P63/mmc La(0001) on Pm-3m Cu3Au(100); r²SCAN+rVV10; work of separation: 2.66 J m⁻²; shortest nearest-neighbour distance across the interface: 2.83 Å; ΔΦ (La relative to Cu3Au): -1.53 eV
TiSi2(111) (Fddd) deposited on TlBiTe2(10-14); r²SCAN+rVV10 (remark: this method failed a lab check: work of separation); work of separation: 0.68 J m⁻²
Tl(0001) in contact with rhombohedral perovskite-type LaAlO3(10−14); r²SCAN+rVV10 (remark: this method failed a lab check: a work of adhesion's change between two substrates); work of separation: 0.51 J m⁻²; work of adhesion W_ad (at most 2γ_metal): 0.51 J m⁻²; equilibrium contact angle: 85 deg
P63/mmc Co(10-10) on P63mc CuI(10-10); r²SCAN+rVV10 (remark: this method failed a lab check: work of separation); work of separation: 1.62 J m⁻²
Pt(111) deposited on Ta2C(0001), coincidence cell 2; r²SCAN+rVV10; work of separation: 6.21 J m⁻²; shortest nearest-neighbour distance across the interface: 2.52 Å; ΔΦ (Pt relative to Ta2C): 0.808 eV
P-3m1 Sb2Te(0001) on Ibam SiS2(100); r²SCAN+rVV10 (remark: this method failed a lab check: work of separation); work of separation: 0.14 J m⁻²
ZnIn2Te4(100) deposited on PbZrO3(001); r²SCAN+rVV10; work of separation: 0.306 J m⁻²; shortest nearest-neighbour distance across the interface: 2.58 Å; interface dipole barrier: 0.150 eV
Sr2SnS4(010) deposited on GaAs(110); r²SCAN+rVV10; work of separation: 0.705 J m⁻²; shortest nearest-neighbour distance across the interface: 2.45 Å; interface dipole barrier: -1.48 eV
AuSn4(010) deposited on Ti2O(10-10); r²SCAN+rVV10; work of separation: 3.04 J m⁻²; shortest nearest-neighbour distance across the interface: 2.53 Å; ΔΦ (AuSn4 relative to Ti2O): 0.50 eV
BeF2(10-11) deposited on Ge(110); r²SCAN+rVV10; work of separation: 0.461 J m⁻²; shortest nearest-neighbour distance across the interface: 2.01 Å; interface dipole barrier: 0.325 eV
Y(0001) in contact with rock salt-type HfC(001); r²SCAN+rVV10; work of separation: 2.66 J m⁻²; work of adhesion W_ad (at most 2γ_metal): 2.42 J m⁻²; equilibrium contact angle: 0 deg; interfacial distance: 2.35 Å
hexagonal Co(0001) deposited on MgTiO3(0001); r²SCAN+rVV10 (remark: this method failed a lab check: work of separation); work of separation: 0.837 J m⁻²
NiAl(110) in contact with ZrO2(101) (tetragonal zirconia type); r²SCAN+rVV10 (remark: this method failed a lab check: a work of adhesion's change between two substrates); work of separation: 1.02 J m⁻²; work of adhesion W_ad (at most 2γ_metal): 1.02 J m⁻²; equilibrium contact angle: 119 deg
Co(0001) in contact with rock salt-type TiN(110); r²SCAN+rVV10; work of separation: 3.31 J m⁻²; work of adhesion W_ad (at most 2γ_metal): 3.31 J m⁻²; equilibrium contact angle: 73 deg; interfacial distance: 1.93 Å
TiSe2(0001) deposited on AlN(0001)A; r²SCAN+rVV10 (remark: this method failed a lab check: work of separation); work of separation: 1.28 J m⁻²
TiS2(0001) deposited on SiO2(101) (P41212); r²SCAN+rVV10; work of separation: 0.699 J m⁻²; shortest nearest-neighbour distance across the interface: 1.66 Å; interface dipole barrier: -0.882 eV